First-principles data

Within r²SCAN, rhombohedral IrK2Nd2O7 (R-3c, rhombohedral) is found to have a CBM effective mass of 5.20 m₀.

Within r2SCAN+rVV10, rhombohedral KSmTe2 (R-3m, rhombohedral) is found to have a CBM effective mass of 0.48 m₀.

monoclinic C11H16NO5P (P2_1, monoclinic) was studied in r2SCAN+rVV10, where its CBM effective mass equals 5.30 m₀.

monoclinic Be2S3TeZn2 (Cm, monoclinic) was studied in LDA+U (remark: doubtful), where its CBM effective mass equals 0.41 m₀.

CaIr2O6 (P-31m) was studied in r²SCAN, where its CBM effective mass equals 3.70 m₀.

monoclinic Cl6KMn2Tl (C2/c, monoclinic) was studied in r2SCAN+U+rVV10, where its CBM effective mass equals 3.30 m₀.

orthorhombic Ca2HfOS3 (Immm, orthorhombic) was studied in MS1, where its CBM effective mass equals 0.50 m₀.

Within rVV10, monoclinic C12H8O2S (C2/c, monoclinic) (under 1 GPa) is found to have a CBM effective mass of 3.17 m₀.